Calculated properties

Formula, Symmetry, System, Method, Remark, Surface energy [J m⁻²]
orthorhombic Ru₃Tc, Pmmn, (201) facet, r2SCAN meta-GGA, -, 3.10
MnCo3Ge2, P-3m1, (11-20) surface, r2SCAN meta-GGA, -, 1.61
monoclinic As₂Te₃, -, (201) facet, r2SCAN+rVV10, -, 0.22
Ti3MoAl2, P-3m1, "(10-10) surface, 15.4 Å film", HSE06 hybrid DFT, doubtful: it includes the strain energy of another functional's geometry, 2.52
tetragonal Nb₃Ti₅, P4/mmm, (104) facet, r2SCAN meta-GGA, -, 1.97
tetragonal HfIn, P4/mmm, (201) facet, r2SCAN meta-GGA, -, 1.53
trigonal Cl₆InNiRb, P312, "(112̄0) facet, film 6.3 angstroms in thickness", PBEsol+SOC, doubtful: it includes the strain energy of another functional's geometry, 0.18
LiSrCuGeSe4, I-4, (100) surface, r2SCAN+rVV10, -, 0.48
tetragonal AuRuTa, I4mm, "(110) facet, film 7.0 angstroms in thickness", r2SCAN meta-GGA, -, 2.01
orthorhombic ClF₃PdRb₂, Amm2, "(110) facet, film 8.9 angstroms in thickness", DFT (PBEsol), -, 0.23
orthorhombic AgKSe, Cmcm, (110) facet, r2SCAN+rVV10, -, 0.33
hexagonal Ag₅Au, P6̄2m, "(101̄0) facet, film 17.1 angstroms in thickness", HSE06 hybrid DFT, doubtful: it includes the strain energy of another functional's geometry, 0.86
orthorhombic Ag₃Ga₈Y₃, Immm, "(123) facet, terminated by Ga over Ga and YAgGa", r2SCAN meta-GGA, -, 1.03
orthorhombic In₂IrMg, Cmcm, (041) facet, r2SCAN meta-GGA, -, 0.91
monoclinic Cu₄SrZn₂, P2₁/c, (100) facet, r2SCAN meta-GGA, -, 0.97
orthorhombic B₂Ba₅N₆Si, Imm2, (011) facet, r2SCAN+rVV10, may be polar, 0.73